First-principles data

Pb2 Sb2 Te5 (No. 164); r2SCAN+rVV10; cell volume V 300.3 Å³; number of atoms in the cell 9
Li2BaMg2Ge2 (R-3m); DFT-PBE; conventional cell volume (hexagonal axes) 484.3 Å³; number of atoms in the cell 21
Hf1 Nb1 Si2 (No. 47); DFT-PBE; cell volume (Z = 1) 66.89 Å³; volume per atom 16.72 Å³
antimony sulfide (No. 12); DFT (LDA); cell volume (Z = 4) 457.4 Å³; volume per atom 22.87 Å³
Al1 K2 Na1 O3 (No. 67); DFT-r2SCAN; conventional cell volume (Z = 4) 424.8 Å³
tribarium tungstate (No. 2); DFT-r2SCAN; unit cell volume (Z = 2) 347.6 Å³
C4 Si1 Ti2 V1 (No. 156); DFT-HSE06; conventional cell volume (8 atoms) 94.28 Å³
Co2 Si3 (No. 164); PET-OMat-S (machine-learned potential); volume of the unit cell 59.91 Å³; number of atoms in the cell 5
Ge2 Ni2 Pd1 (No. 139); DFT-r2SCAN; unit cell volume 301.4 Å³; number of formula units Z 4
Bi4 Hg1 Pb2 Zn1 (No. 82); SevenNet-l3i5 (machine-learned potential) (remark: doubtful: it relaxed to a cell whose proportions differ from the given one's by over 8%); unit cell volume 630.6 Å³; number of formula units Z 2
scheelite-type BaMoO4 (I41/a); PET-OMAD-S (machine-learned potential); unit cell volume 394.8 Å³; number of formula units Z 4; volume per atom 16.45 Å³
C1 Mn2 Ti1 (No. 129); DFT-r2SCAN; cell volume (8 atoms) 96.64 Å³
SnO2 (P6222); PET-OMAD-S+D3(BJ) (machine-learned potential); unit cell volume 199.2 Å³; number of atoms in the cell 9; volume per atom 22.14 Å³
As2 O8 Zn3 (No. 2); DFT-r2SCAN; conventional cell volume 157.7 Å³; number of atoms in the cell 13
Co1 Ge1 Zn1 (No. 216); DFT-r2SCAN; cell volume V (12 atoms) 172.2 Å³; volume per atom 14.35 Å³
iron tetraboride (No. 71); DFT-HSE06; cell volume V (10 atoms) 71.06 Å³; volume per atom 7.106 Å³